1. Cs3As5O9 [No. 157]: DFT-r2SCAN max. electronic part of the linear EO coefficient r 0.75 pm/V